Ba₂GeP₂ (space group #14), silicon substitutional on phosphorus, 4e site, x = 0.24, y = 0.1, z = 0.67, in the growth limit that most favours the defect / r²SCAN+rVV10 with HSE06 band edges / formation energy (charge +1, Fermi level at VBM) 1.53 eV / formation energy (charge 0, Fermi level at VBM) 1.65 eV / formation energy (charge -1, Fermi level at VBM) 2.14 eV
GaAl₃P₄ (space group #215), aluminum vacancy, at the allowed chemical potentials that minimize its formation energy / r²SCAN with HSE06 band edges (remark: further charges may be stable) / formation energy (charge -3, Fermi level at VBM) 7.99 eV
orthorhombic dicalcium silicide, magnesium substitutional on calcium, 4c site (0.15, 0.25, 0.58), most favorable growth conditions for this defect / r²SCAN with HSE06 band edges / formation energy (charge 0, Fermi level at VBM) 0.21 eV
Tb3CuSiSe7 (space group P63), Zr on Tb's site, in the growth that favours it most / r²SCAN with HSE06 band edges / formation energy (charge +1, Fermi level at VBM) -0.27 eV / formation energy (charge 0, Fermi level at VBM) 1.36 eV / formation energy (charge -1, Fermi level at VBM) 3.70 eV
ZnP₂S₆ (space group #15), lithium substitutional on zinc, at the allowed chemical potentials that minimize its formation energy / r²SCAN with HSE06 band edges (remark: further charges may be stable) / formation energy (charge 0, Fermi level at VBM) 0.82 eV / formation energy (charge -1, Fermi level at VBM) 1.48 eV
Pb₅ZrTi₄O₁₅ (PZT 20/80) (space group #35), bismuth substitutional on lead, 4e site, x = 0, y = 0.2, z = -0.01, in the growth limit that most favours the defect / r²SCAN with HSE06 band edges (remark: further charges may be stable) / formation energy (charge +1, Fermi level at VBM) -1.75 eV / formation energy (charge 0, Fermi level at VBM) 1.24 eV
WMoSe₂S₂ (space group #187), tungsten vacancy, at the allowed chemical potentials that minimize its formation energy / r²SCAN+rVV10 with HSE06 band edges (remark: further charges may be stable) / formation energy (charge -1, Fermi level at VBM) 4.93 eV / formation energy (charge -2, Fermi level at VBM) 5.53 eV / formation energy (charge -3, Fermi level at VBM) 6.99 eV / formation energy (charge -4, Fermi level at VBM) 8.92 eV
La₄Bi₂O₉ (space group #1), lead substitutional on bismuth, Wyckoff site 1a, (x, y, z) = (0.62, 0.08, 0.32), atomic chemical potentials minimizing the defect formation energy / r²SCAN with HSE06 band edges (remark: further charges may be stable) / formation energy (charge 0, Fermi level at VBM) 0.57 eV / formation energy (charge -1, Fermi level at VBM) 1.55 eV
Zn₃BeSe₄ (space group #215), native selenium interstitial, at the allowed chemical potentials that minimize its formation energy / r²SCAN with HSE06 band edges / formation energy (charge +2, Fermi level at VBM) 1.76 eV / formation energy (charge +1, Fermi level at VBM) 2.00 eV / formation energy (charge 0, Fermi level at VBM) 2.47 eV / formation energy (charge -2, Fermi level at VBM) 7.46 eV
ZnCN₂ (zinc carbodiimide) (space group #122), nitrogen-on-zinc antisite, Δμ from equilibrium with the host's decomposition products / r²SCAN with HSE06 band edges / formation energy (charge +2, Fermi level at VBM) 5.69 eV / formation energy (charge +1, Fermi level at VBM) 5.48 eV / formation energy (charge 0, Fermi level at VBM) 6.02 eV / formation energy (charge -1, Fermi level at VBM) 7.64 eV
CaCN₂ (calcium carbodiimide) (space group #166), sodium substitutional on calcium, at the allowed chemical potentials that minimize its formation energy / r²SCAN with HSE06 band edges (remark: further charges may be stable) / formation energy (charge 0, Fermi level at VBM) 2.41 eV / formation energy (charge -1, Fermi level at VBM) 3.26 eV
Cd₂ZnTe₂Se (space group #36), interstitial hydrogen atom, at the allowed chemical potentials that minimize its formation energy / r²SCAN+rVV10 with HSE06 band edges / formation energy (charge +1, Fermi level at VBM) 1.09 eV / formation energy (charge -1, Fermi level at VBM) 3.14 eV
BiBO₃ (bismuth orthoborate) (space group #14), boron vacancy, at the allowed chemical potentials that minimize its formation energy / r²SCAN with HSE06 band edges / formation energy (charge +2, Fermi level at VBM) 1.87 eV / formation energy (charge +1, Fermi level at VBM) 2.57 eV / formation energy (charge 0, Fermi level at VBM) 4.00 eV / formation energy (charge -1, Fermi level at VBM) 5.08 eV / formation energy (charge -2, Fermi level at VBM) 6.66 eV
Bi₂TeS₂ (space group #160), nitrogen substitutional on tellurium, at the allowed chemical potentials that minimize its formation energy / r²SCAN+rVV10 with HSE06 band edges (remark: further charges may be stable) / formation energy (charge +2, Fermi level at VBM) 3.46 eV / formation energy (charge +1, Fermi level at VBM) 3.39 eV / formation energy (charge -1, Fermi level at VBM) 3.50 eV
ZnGa₃ON₃ (space group #1), oxygen vacancy, 1a site at x = 0.48, y = 0.48, z = 0.7, in equilibrium with the competing phases the host would decompose into / r²SCAN with HSE06 band edges (remark: further charges may be stable) / formation energy (charge +2, Fermi level at VBM) -0.25 eV / formation energy (charge +1, Fermi level at VBM) 0.67 eV / formation energy (charge 0, Fermi level at VBM) 1.55 eV
Sr₂P₆O₁₇ (space group #4), interstitial hydrogen atom, at the allowed chemical potentials that minimize its formation energy / r²SCAN with HSE06 band edges / formation energy (charge +1, Fermi level at VBM) -2.41 eV / formation energy (charge -1, Fermi level at VBM) 5.51 eV